Formula, Space group, Case, Theory, Remark, Result
Ca6P2NCl3, C2/m, -, DFT-r2SCAN, -, conduction-band density-of-states effective mass 1.3 mₑ; effective density of states for electrons at T = 300 K 3.7e+19 cm^-3; energy separation to the next conduction band 0.38 eV; valence-band hole effective mass 3.8 mₑ; hole DOS effective mass 7.8 mₑ; effective DOS N_v (T = 300 K) 5.5e+20 cm^-3
monoclinic WYN3, "C2/c, monoclinic", v(W) defect, r2SCAN with HSE06 band edges, further charges may be stable, ZPL energy for electron capture by the +2 charge state 1.69 eV; classical electron capture barrier for charge state +2 0.13 eV